Calculated properties

r²SCAN run on MnBe12 in I4/mmm finished: energy above hull = 9 meV/atom, cohesive energy = 3.81 eV/atom, states at Fermi level = 0.18 per eV per atom, unenhanced Sommerfeld coefficient = 5.5 mJ/(mol K²), density = 2.53 g/cm³; vs expt.: density 2.4 g/cm³ (298 K)
PBEsol+DMFT run on V2Pt3 in Immm finished: electronic heat capacity coefficient γ = 13.605 mJ/(mol K²)
r²SCAN run on a-Fe₆₆B₁₈Zr₁₆ (remark: a learned potential made the glass) finished: vibrational entropy at 300 K = 3.26 k_B per atom, zero-point energy = 45.4 meV/atom
r²SCAN run on Ni₁₄GeAs in No. 123 finished: energy above hull = 45 meV/atom, cohesive energy = 4.56 eV/atom, states at Fermi level = 1.00 per eV per atom, unenhanced Sommerfeld coefficient = 37.8 mJ/(mol K²), density = 9.26 g/cm³
r2SCAN+rVV10 run on melt-quenched amorphous Si₀.₆₇B₀.₁₉Al₀.₀₈Ca₀.₀₆O₀.₆₃₇N₀.₇₇₉ (remark: a learned potential made the glass) finished: vibrational entropy at 300 K = 1.40 k_B per atom, zero-point energy = 111 meV/atom
r²SCAN run on HfTi₂NiPd₃As₄ in No. 6 finished: energy above hull = 38 meV/atom, cohesive energy = 4.77 eV/atom, states at Fermi level = 0.13 per eV per atom, unenhanced Sommerfeld coefficient = 3.4 mJ/(mol K²), density = 8.67 g/cm³, formation energy with spin-orbit coupling = -0.757 eV/atom
r2SCAN+U run on FrMn₂F₆ in No. 227 finished: energy above hull = 0.0 meV/atom, states at Fermi level = 0.18 per eV per atom, unenhanced Sommerfeld coefficient = 3.78 mJ/(mol K²), density = 4.95 g/cm³, formation energy with spin-orbit coupling = -2.954 eV/atom
r²SCAN run on Cu₂GaAlSe₂S₂ in No. 5 finished: isochoric heat capacity (50 K) = 54.4 J/(mol K), isochoric heat capacity (100 K) = 110.4 J/(mol K), isochoric heat capacity (200 K) = 163.2 J/(mol K), isochoric heat capacity (298 K) = 180.8 J/(mol K), isochoric heat capacity (600 K) = 194.4 J/(mol K), isochoric heat capacity (1000 K) = 197.6 J/(mol K)
r²SCAN run on Y₂CoIn₈ in No. 123 finished: vibrational entropy (50 K) = 68 J/(mol K), vibrational entropy (100 K) = 190 J/(mol K), vibrational entropy (200 K) = 358 J/(mol K), vibrational entropy (298 K) = 463 J/(mol K), vibrational entropy (600 K) = 651 J/(mol K), vibrational entropy (1000 K) = 791 J/(mol K)
r²SCAN run on Ti₂NbIr in No. 225 finished: energy above hull = 49 meV/atom, cohesive energy = 6.28 eV/atom, states at Fermi level = 1.07 per eV per atom, unenhanced Sommerfeld coefficient = 10.12 mJ/(mol K²), density = 10.13 g/cm³, formation energy with spin-orbit coupling = -0.556 eV/atom
PBEsol+DMFT run on Ir₂CoPt in No. 160 finished: electronic heat capacity coefficient γ = 25.688 mJ/(mol K²)
r²SCAN run on MgGaSi in No. 62 finished: energy above hull = 137 meV/atom, cohesive energy = 3.06 eV/atom, states at Fermi level = 0.26 per eV per atom, unenhanced Sommerfeld coefficient = 1.83 mJ/(mol K²), density = 3.78 g/cm³
r²SCAN run on Sr2Ir3 in Cmce finished: energy above hull = 41 meV/atom, cohesive energy = 5.32 eV/atom, states at Fermi level = 0.55 per eV per atom, unenhanced Sommerfeld coefficient = 6.45 mJ/(mol K²), density = 10.97 g/cm³, formation energy with spin-orbit coupling = -0.332 eV/atom
r²SCAN run on WPt₁₂Zn₃ in No. 123 finished: energy above hull = 3 meV/atom, cohesive energy = 5.40 eV/atom, states at Fermi level = 0.79 per eV per atom, unenhanced Sommerfeld coefficient = 29.8 mJ/(mol K²), density = 18.94 g/cm³, formation energy with spin-orbit coupling = -0.340 eV/atom
r²SCAN run on NaCl-type gallium telluride (GaTe) finished: mean linear thermal expansion coefficient at 300 K = 25.00 10⁻⁶/K, mean Grüneisen parameter at 300 K = 2.453, heat capacity at constant pressure at 300 K = 52.30 J/(mol K), entropy at 298.15 K = 93.16 J/(mol K); vs expt.: GaTe (C2/m): heat capacity 11.816 cal/(mol K) (298 K), standard entropy 85.4 J/(mol K) (298 K, calorimetry)
r²SCAN run on BiPtScO₆ in No. 102 finished: vibrational entropy (50 K) = 10.8 J/(mol K), vibrational entropy (100 K) = 42.3 J/(mol K), vibrational entropy (200 K) = 112.5 J/(mol K), vibrational entropy (298 K) = 172.8 J/(mol K), vibrational entropy (600 K) = 306.9 J/(mol K), vibrational entropy (1000 K) = 415.8 J/(mol K)